Computed values

Within PBEsol+D3(BJ), arsenic replacing sulfur (As$_{\mathrm{S}}$) (2-fold site) in SrB$_2$S$_4$ (R$\bar{3}$) (1/24 substitution) (remark: doubtful: it includes the strain energy of another functional's geometry) is found to have an energy of substitution of 2.92 eV.
Titanium replacing scandium (Ti$_{\mathrm{Sc}}$) (site 3 of 3) in Sc$_3$InN$_4$ (Cmmm) (1/12 substitution) was studied in r2SCAN+D3(BJ)-ATM, where its energy of substitution equals 1.06 eV.
Within AM05, manganese replacing chromium (Mn$_{\mathrm{Cr}}$) (site 1 of 2) in Cr$_3$C$_2$ (Cmcm) (1/18 substitution) (remark: doubtful: it includes the strain energy of another functional's geometry) is found to have an energy of substitution of 0.08 eV.
Phosphorus replacing sulfur (P$_{\mathrm{S}}$) in Cu$_2$HgSnS$_2$Se$_2$ (C2) (1/8 substitution) was studied in DFT-PBEsol, where its energy of substitution equals 0.86 eV.